Computed values

formula  symmetry  case  functional  result
Pd7V3  C2/m  AFM, alternating (010) planes  GGA-PBEsol  electronic DOS in a window of about ±0.4 eV centered on the Fermi energy 1.125 states/eV per atom; maximum local spin moment 0.739 μB; energy relative to the solution obtained from ferromagnetic initial spins -3.60 meV per V atom
β-Ga2O3(100)–Zr3Cu4Si2 interface  -  -  r²SCAN  interface energy E_int -2.58 J m⁻²
GaCuBaGe2  I-4m2  -  r²SCAN  imaginary part of the dielectric constant due to interband transitions at 0.5 eV 74; imaginary part of the dielectric constant due to interband transitions at 0.75 eV 34; imaginary part of the dielectric constant due to interband transitions at 1 eV 24; imaginary part of the dielectric constant due to interband transitions at 1.25 eV 23; imaginary part of the dielectric constant due to interband transitions at 1.5 eV 23; imaginary part of the dielectric constant due to interband transitions at 2 eV 24
Fe2ScSi2  Pbcm  (100) slab, Si-terminated, with Fe beneath, from the bulk band edges  r²SCAN  surface electron affinity (EA) 4.91 eV
SrWO4 (strontium tungstate)  Cmc2_1  (010) slab, t_film = 14.5 Å  GGA-PBEsol  specific surface energy 0.35 J m⁻²
Rh2NiF12  P-1  -  r²SCAN+U+rVV10  B/G ratio 1.56; longitudinal sound velocity 3.56 km s⁻¹; transverse acoustic velocity 2.09 km s⁻¹; mean sound velocity v_m 2.32 km s⁻¹; Debye temperature (Θ_D) 301 K; minimal lattice thermal conductivity (k_min) 0.82 W/(m·K)
WNb3  Fm-3m  -  r²SCAN  average QTAIM charge of Nb 0.35 e; average QTAIM charge of W -1.05 e
ZrWSi  Pnma  -  r²SCAN  position of the reflectivity dip 400 nm; R_min at the reflectivity dip 46 %
Zn2BaF6  P-31m  -  r²SCAN  total magnetic moment per atom 0.00 Bohr magnetons per atom
Cu2O (cuprous oxide)  P2_1/m  n-type carriers  HSE06 + SOC  (S²σ/τ)_max at T = 300 K 2.7 ×10¹⁰ W/(m K² s); (S²σ/τ)_max at T = 600 K 8.9 ×10¹⁰ W/(m K² s); (S²σ/τ)_max at T = 900 K 16 ×10¹⁰ W/(m K² s)
C (carbon)  Fd-3m  substitutional B adjacent to substitutional S (BC–SC)  HSE  E_bind (positive = bound) for p-type limit, E_F = E_v 3.02 eV; E_bind (positive = bound) for E_F = E_v + E_g/2 2.84 eV; E_bind (positive = bound) for n-type limit, E_F = E_c 0.56 eV; E_bind (positive = bound) for neutral pair from neutral constituents 5.46 eV
AgBiO3  R-3  -  r²SCAN  CIE 1976 lightness 56; CIE 1976 a* coordinate 0.00; CIELAB b* 9; C* (CIELAB color) 9
Na2PbTeSe  Cmcm  -  r²SCAN shifted to the HSE06 gap + SOC  n_a(589 nm) 4.15; index of refraction for b-polarized light (589 nm) 2.88; c-axis refractive index at 589 nm 3.87
AuZrGe2  P4/mmm  -  r²SCAN  electronic DOS in a window of about ±0.2 eV centered on the Fermi energy 0.372 states/eV per atom; direction-averaged Drude plasma frequency 6.189 eV; Drude plasma frequency for light polarized in the basal plane 6.273 eV; free-carrier plasma energy in the c direction 6.018 eV; bulk resistivity × MFP, directional mean 11.92 10⁻¹⁶ Ω m²; in-plane ρλ product 11.76 10⁻¹⁶ Ω m²
GaMn4Ge3  R3  -  MACE-MPA-0 (machine-learned potential)  incompressibility 111 GPa
GeAs2Te4  R-3m  -  r²SCAN+rVV10 shifted to the HSE06 gap  long-wavelength limit of the optical refractive index n_∞ 7.83; clamped-ion dielectric permittivity ε(∞) 61.4; refractive index at a wavelength of 589 nm 4.67; long-wavelength refractive-index anisotropy 0.691; double refraction for 589 nm light 0.784; absorption threshold for vertical transitions at α = 1 μm⁻¹ 0.67 eV
Fe3Zn2Ge  R-3m  magnetic configuration: parallel  r²SCAN  electronic DOS in a window of about ±0.2 eV centered on the Fermi energy 0.745 states/eV per atom; spin polarization P close to the Fermi level -44.29 %; maximum local spin moment 2.430 μB
Pt3SrSi  C2/m  -  r²SCAN  first-neighbor distance r(Pt–Si) 2.31 Å; first-neighbor distance r(Sr–Pt) 3.06 Å
Mo2RhCo  Pmmm  +2.4% uniaxial strain along [001]  PET-MAD-S 1.6 (machine-learned potential)  V/N 13.8 Å3/atom
Pd2B  Pnnm  uniaxial strain ε = -1% along [001]  PET-OMat-S (machine-learned potential)  lowest zone-centre optic mode frequency (negative when imaginary) 72.86 cm⁻¹
GaSc6Te3S2  C2/m  -  r²SCAN  calculated energy gap including spin-orbit interaction 0.00 eV
VBeCsSe3  Cmcm  -  r²SCAN+rVV10  E above hull 25 meV atom⁻¹; E_coh per atom 4.07 eV/atom; density ρ 4.85 g/cc
Bi4La8AsTe3  R-3m  -  r²SCAN+rVV10  resistivity–mean free path product along the worst axis 27.4 ×10⁻¹⁶ Ω m²
RuCoZr2  P4/mmm  -  r²SCAN  elastic shear modulus 75.0 GPa; Young's modulus 195 GPa; ν 0.30; density ρ 8.39 g/cc; hydrostatic bulk modulus 161 GPa; universal anisotropy index A^U 0.17